Computed values

r2SCAN+rVV10 gives BaMg2Sb2 in I4/mmm, #139 a vibrational free energy at 50 K of 25 meV atom⁻¹, a vibrational free energy at 100 K of 19 meV atom⁻¹, a vibrational free energy at 200 K of -7 meV atom⁻¹, a vibrational free energy at 298 K of -43 meV atom⁻¹, a vibrational free energy at 600 K of -199 meV atom⁻¹ and a vibrational free energy at 1000 K of -464 meV atom⁻¹.
r²SCAN gives Mg2ZnBN3 in P63/mmc, #194 (for T = 300 K) a median MFP of heat-carrying phonons of 47 nm, a κ-weighted median phonon speed of 3.4 km s⁻¹ and a median lifetime of the phonons responsible for heat conduction of 13 ps.
PBEsol gives ScIn3Se6 in R3, #146 (same cell size and shape as ScIn3S6) (remark: without LO-TO splitting) a highest Γ-point phonon frequency of 306 1/cm.
r²SCAN gives LaCoBN in P4/nmm, #129 a La 5d partial density of states at the Fermi level per eV per La atom of 0.19, a La 4f partial density of states at the Fermi level per eV per La atom of 0.029, a Co 3d partial density of states at the Fermi level per eV per Co atom of 0.30, a B 2p partial density of states at the Fermi level per eV per B atom of 0.15 and a N 2p partial density of states at the Fermi level per eV per N atom of 0.048.
r²SCAN predicts that the (123) surface of Sr3Au11 in Immm has a r²SCAN ΔE_ads(H) of -0.183 eV, a CO adsorption energy (r2SCAN) of -0.45 eV and a r²SCAN adsorption energy difference ΔE_H − ΔE_CO of 0.27 eV.
r²SCAN predicts that Ag5BiO4 in P21/c has an energy separation ΔE to the next valence band of 0.00 eV.
r2SCAN+U gives RbGdMnO3 in Cmcm, #63 an electron DOS mass mde of 0.54 m_0, an effective density of states in the conduction band at 300 K of 9.8e+18 cm⁻³, a ΔE to next CB (same spin) of 0.72 eV, a mh of 6.7 m_0, an effective hole mass for density of states calculations of 6.4 m_0 and an effective density of states at the valence band edge at 300 K of 4e+20 cm⁻³.
r2SCAN+U predicts that ZnMnSiO4 in Cmcm, #63 has a first-neighbor distance r(Si–O) of 1.62 Å, a first-neighbor distance r(Zn–O) of 1.91 Å and a first-neighbor distance r(Mn–O) of 2.16 Å.